First-principles data

formula & symmetry & theory & remark & total spin moment [μB/formula unit] \\
\hline
NaB$_2$F$_7$ & P2$_1$, No. 4 & DFT (PBE) & - & 0.00 \\
Tl2MgNiAl4F18 & P-1 & r2SCAN meta-GGA & the magnetic order is undecided & 2.00 \\
Bi$_4$O$_7$ & P$\bar{1}$, No. 2 & r2SCAN+rVV10 & - & 0.00 \\
PaRhIr$_2$Au$_2$ & C2/m, No. 12 & DFT-LDA & - & 0.00 \\
cubic pyrochlore Ca$_2$Nb$_2$O$_7$ & - & r2SCAN meta-GGA & - & 0.00 \\
RbLuMnSe$_3$ & Cmcm, No. 63 & r2SCAN+rVV10 & - & 0.00 \\
SrZnNiO$_3$ & Pmc2$_1$, No. 26 & r2SCAN+U & - & 0.00 \\
Ni$_4$PtB$_2$S & I4/mcm, No. 140 & r2SCAN meta-GGA & - & 0.00 \\
Mg2InN & Cmcm & HSE06 hybrid DFT & - & 0.00 \\
β-Mn$_2$V$_2$O$_7$ & C2/m, No. 12 & r2SCAN+U & - & 10.00 \\
YInSe2 & R-3m & HSE06+D3 & - & 0.00 \\
RbCrVCl$_6$ & P312, No. 149 & r2SCAN meta-GGA & another spin order may be lower & 6.00 \\
Nd4PbTe3 & I4/mmm & r2SCAN meta-GGA & 4f moments left out & 0.00 \\
CuNiS2 & P-6m2 & DFT (PBE) & - & 0.10 \\
Li$_2$ZnS$_2$ & P3m1, No. 156 & r2SCANh & - & 0.00 \\
Ba$_2$YCu$_4$O$_8$ & Cmmm, No. 65 & rVV10 & - & 0.00 \\
Pd4Ge & P-1 & revTPSS & - & 0.00 \\
Fe7Ir & I4/mmm & vdW-DF & - & 17.52 \\
MoRhSi & Pnma, No. 62 & r2SCAN meta-GGA & - & 0.00 \\
NaAc$_2$MnO$_6$ & P2$_1$/c, No. 14 & r2SCAN+U & - & 2.0 \\
TiMnIrZn & F$\bar{4}$3m, No. 216 & mBEEF & - & 3.79 \\
tetragonal La$_4$Ni$_3$O$_{10}$ & - & r2SCAN meta-GGA & the magnetic order is undecided & 0.90 \\
Zn(NH$_2$)F & P2$_1$2$_1$2$_1$, No. 19 & r2SCAN+rVV10 & - & 0.00 \\
BaAlGe & I41md & r2SCAN meta-GGA & - & 0.00 \\